Within AMSET without the carriers' screening of phonons (r2SCAN's bands fitted to HSE06's, with spin-orbit coupling), Cs2BiVO6 (Pnma, orthorhombic) (temperature: 900, bands: hse06, carriers: electrons, doping: 19) is found to have an n-type Seebeck coefficient S (10¹⁹ cm⁻³, 900 K, AMSET) of -516 μV/K, a (S²σ)_max (n-type, T = 900 K, AMSET) of 1.8 μW/(cm K²), an AMSET-calculated best-axis power factor (PF) at 900 K, maximized over electron concentration of 5.4 μW/(cm K²), an n-type power factor anisotropy at 900 K (AMSET, best-axis peak over worst-axis value at the same doping) of 639.0 and a maximum n-type thermoelectric figure of merit at 900 K for an assumed κL of 0.15.